Task: estimate the r²SCAN result for CaBiSbO6 [P-31c] (at 600 K).
Answer: κ_ph 3.5 W/mK, phonon thermal conductivity of the isotopically pure crystal 3.6 W/mK, lattice thermal conductivity κ_L for 100 nm grains 2.8 W/mK, lattice thermal diffusivity α_L 1.3 mm²/s, C_V 2.74 MJ/(m³ K) and heat-capacity-weighted anharmonic linewidth (% of frequency) 2.7

Task: estimate the HSE06 + SOC result for holes in InGaTe3 [Cc].
Answer: S at carrier concentration 1e+18 cm⁻³ and T = 900 K 578 uV/K, S at carrier concentration 1e+19 cm⁻³ and T = 900 K 388 uV/K, S at carrier concentration 1e+20 cm⁻³ and T = 900 K 212 uV/K and S at carrier concentration 1e+21 cm⁻³ and T = 900 K 84 uV/K

As measured, SiO2 (amorphous) has a surface ionisation energy of 9.4 eV.
Q: What does r²SCAN give for the SiO2 (110) surface [I-42d] (O-terminated, with Si beneath, from the bulk band edges)?
A: The surface ionisation energy is 10.2 eV.

Task: estimate the r2SCAN+rVV10 shifted to the HSE06 gap result for Hg2SeBrCl [C2/m].
Answer: calculated absorption edge offset above E_g 0.25 eV, photon energy at which the direct absorption coefficient reaches 10 μm⁻¹ 2.99 eV, direct absorption coefficient at 589 nm 0.00 per μm and ideal PCE at 0.5 μm absorber thickness (direct transitions only) 10.4 %

Task: estimate the r²SCAN result for Ba2SnOF6 [Cc] (remark: signs depend on the cell's orientation).
Answer: piezoelectric tensor component e11 0.13 C m⁻², piezoelectric tensor component e12 0.09 C m⁻², piezoelectric tensor component e13 -0.04 C m⁻², piezoelectric tensor component e15 -0.11 C m⁻², piezoelectric tensor component e24 -0.15 C m⁻² and piezoelectric tensor component e26 0.10 C m⁻²

Q: What does r²SCAN give for Cu3Zn3Te2O12 [I2_13]?
A: The DOS effective mass m_d* of the conduction band is 6.0 m_e, the effective density of states for electrons at T = 300 K is 3.7e+20 cm⁻³, the energy offset of the next same-spin conduction band is 0.03 eV, the hole effective mass m_h* is 16 m_e, the m_dh* is 9.4 m_e and the 300 K effective density of valence-band states N_V is 7.2e+20 cm⁻³.

Q: What does r²SCAN give for Sr2Os3B5 [C2]?
A: The electronic density of states at the Fermi level N(E_F) is 0.34 per eV per atom.

Q: What does r2SCAN+rVV10 give for KGdMnTe3 [Cmcm]?
A: The energy above the ground-state hull is 4 meV/atom, the cohesive energy (E_coh) is 3.98 eV per atom, the volumetric mass density is 5.27 g/cc and the DFT+SOC formation energy is -1.271 eV per atom.

Q: What does r2SCAN with HSE06 band edges give for Si_As in Ag3AsS4 [Pmn2_1] (in the growth that favours it most)?
A: The midgap formation energy is 0.16 eV.

Q: What does r2SCAN+U give for Rb4LiNp3O12 [I4/mmm]?
A: The Rb 4p PDOS per atom integrated over occupied states is 5.9, the Rb 4p-band center vs. VBM (occupied states) is -8.68 eV, the Np 6d PDOS per atom integrated over occupied states is 1.7, the Np 6d-band center vs. VBM (occupied states) is -3.02 eV, the Np 5f PDOS per atom integrated over occupied states is 3.6 and the Np 5f-band center vs. VBM (occupied states) is -1.50 eV.

Q: What does r²SCAN give for CsUNbO6 [P2_1/c]?
A: The lattice thermal conductivity κ_a at 300 K from r2SCAN BTE calculations is 0.41 W/mK, the component of the lattice thermal conductivity tensor along b at 300 K (DFT-r2SCAN, BTE) is 0.94 W/mK, the κ_ph ∥ c (300 K, BTE, r2SCAN) is 1.04 W/mK, the mean free path above which phonons carry half of the heat at 300 K (Boltzmann transport, r²SCAN) is 3.9 nm, the isotope-pure κ_ph at T = 300 K, averaged over directions (BTE, r2SCAN) is 0.78 W/mK and the 4-phonon to total scattering rate ratio for heat-carrying modes (phonon BTE, r2SCAN, 300 K) is 21.0 %.

Q: What does r²SCAN give for ordered Mg0.5Hg0.5S [Pmc2_1]?
A: The minimum optical phonon frequency ω_min at the Γ point (imaginary modes negative) is 24.08 cm⁻¹, the directionally averaged lattice thermal conductivity κ_L at 300 K is 1.895 W/mK and the direction-averaged lattice contribution to the thermal conductivity at 300 K with every element isotopically pure is 1.923 W/mK.

Q: What does r²SCAN give for LaGaAl3 [I4mm]?
A: The real part of the relative permittivity at 633 nm is -4.4 and the imaginary part of the dielectric function at 633 nm is 25.

Q: What does r²SCAN give for SrLaSi3 [Cmcm]?
A: The real part of the relative permittivity at 633 nm is 0.04 and the imaginary part of the dielectric function at 633 nm is 10.

Q: What does r2SCAN with HSE06 band edges give for Co_Mg in CaMg2As2 [P-3m1] (in the growth that favours it most)?
A: The E_f(q = +2, E_F = E_VBM) is 1.22 eV, the E_f(q = +1, E_F = E_VBM) is 0.79 eV, the E_f(q = 0, E_F = E_VBM) is 0.64 eV, the E_f(q = -1, E_F = E_VBM) is 1.80 eV and the E_f(q = -2, E_F = E_VBM) is 4.19 eV.

Task: estimate the r²SCAN result for TiNiZn2 [I4/mmm].
Answer: interband ε_2 at 0.5 eV 68, interband ε_2 at 0.75 eV 33, interband ε_2 at 1 eV 31, interband ε_2 at 1.25 eV 29, interband ε_2 at 1.5 eV 24 and interband ε_2 at 2 eV 19